ordered Mg0.5Cd0.5Te in Pm, no. 6 by r2SCAN+rVV10 -> elastic constant C11 34.1 GPa, elastic constant C12 19.4 GPa, elastic constant C13 12.0 GPa, elastic constant C22 53.6 GPa, elastic constant C23 16.4 GPa, elastic constant C33 36.2 GPa
CaCuScS3 in Pnma, no. 62 by DFT (r2SCAN) -> number of electrons in occupied 3d states per Cu atom 9.7, copper 3d band centre (filled states only, valence band top at zero) -2.20 eV, number of electrons in occupied 3d states per Sc atom 1.7, number of electrons in occupied 3p states per S atom 5.1, sulfur 3p band centre (filled states only, valence band top at zero) -3.15 eV
La2Ag2O2TeSe in P4mm, electrons by r2SCAN + SOC -> Seebeck coefficient at 900 K and a carrier concentration of 1e+18 cm⁻³ -505 uV/K, Seebeck coefficient at 900 K and a carrier concentration of 1e+19 cm⁻³ -311 uV/K, Seebeck coefficient at 900 K and a carrier concentration of 1e+20 cm⁻³ -145 uV/K, Seebeck coefficient at 900 K and a carrier concentration of 1e+21 cm⁻³ -82 uV/K
Sr2Pd2Pt in Immm, no. 71 by DFT (r2SCAN) -> mean interband ε″ (800–2500 nm) 24